Within r²SCAN with HSE06 band edges, a Li-on-Be substitution (Li_{Be}) in Be₂Si₂As₃P [C2] (in the growth regime where the defect forms most readily) is found to have a defect formation energy with EF halfway between the VBM and CBM of 0.80 eV. W₂Ti₂GeSi [P4mm] was studied in DFT (PBEsol), where its D(E) averaged from about 0.2 eV below to about 0.2 eV above EF equals 0.676 states/eV per atom, its direction-averaged ωp equals 4.177 eV, its intraband plasma frequency ωp (E ∥ ab) equals 4.679 eV, its bare c-axis plasma frequency ωp,c equals 2.928 eV, its ρ0λ averaged over transport directions equals 11.82 10⁻¹⁶ Ω m² and its resistivity–mean free path product in the basal plane equals 10.04 10⁻¹⁶ Ω m². Within DFT (PBEsol), Ti₂Ag intermetallic [I4/mmm] (-1.5% [001] uniaxial strain, lateral dimensions fixed) (remark: without LO-TO splitting) is found to have a maximum zone-center phonon frequency (no LO-TO splitting) of 305 cm^-1. rock-salt thulium bismuthide was studied in HSE06 hybrid DFT, where its undoped electrical conductivity over relaxation time at 300 K equals 110 ×10¹⁸ per Ω m s, its undoped electrical conductivity over relaxation time at 600 K equals 110 ×10¹⁸ per Ω m s and its undoped electrical conductivity over relaxation time at 900 K equals 110 ×10¹⁸ per Ω m s. Within DFT (PBEsol), Fe5CoNi4 [P4/mmm] is found to have a D(E) averaged from about 0.2 eV below to about 0.2 eV above EF of 0.842 states/eV per atom, a near-EF spin polarization of -28.41 %, a G_Hill of 96.31 GPa, a VRH-averaged elastic modulus E of 250.1 GPa, a c11 of 378.7 GPa and a c12 of 56.38 GPa. Within DFT (PBEsol), lithium indium gallium oxide (Li₂InGaO₄) [I4̄] is found to have a computed minimum direct band gap of 2.268 eV. Within r²SCAN+rVV10, In₂BiSbTe₄ [P2/m] (temp. 300 K) is found to have a frequency ω at which the normalized cumulative κL reaches 50% of 35 cm^-1 and a frequency ω at which the normalized cumulative κL reaches 90% of 77 cm^-1. Within r2SCAN meta-GGA, NbAg3 [Fm-3m] is found to have a ΔHf of 0.39 eV atom⁻¹. Within r2SCAN meta-GGA, the (011̄) facet of molybdenum sulfide (Mo₃S₄) [P1̄] (outermost layer S, subsurface S and 2 S) is found to have a workfunction of 4.56 eV. The (101) facet of Fe₂Ir₃Zn intermetallic [P4/mmm] (5.2 Å slab) was studied in PBEsol+SOC, where its magnetic moment per atom equals 0.98 μB/atom. Within r²SCAN+rVV10, MgIn₆Bi₂ intermetallic [C2/c] is found to have a Vzz at the Mg nucleus of -1.18 ×10²¹ V/m², an asymmetry parameter η of the Mg EFG tensor of 0.93, a size of the Mg NMR quadrupolar coupling CQ of 5.66 MHz, a Mg NQR frequency ν_NQR (highest line) of 1.51 MHz, a Vzz at the Bi nucleus of -27.5 ×10²¹ V/m² and an asymmetry parameter η of the Bi EFG tensor of 0.37. Hf₄Ru₅In intermetallic [P4/mmm] was studied in r2SCAN meta-GGA, where its volume per atom equals 16.8 Å³ per atom.